DFT-r2SCAN predicts that zinc hydroxide phosphate [P-1, no. 2] has a harmonic ρc_v(298 K) from r2SCAN of 2.48 MJ/(m³·K).
DFT-r2SCAN predicts that calcium magnesium nitride [P-3m1, no. 164] has a harmonic ρc_v(298 K) from r2SCAN of 2.45 MJ/(m³·K).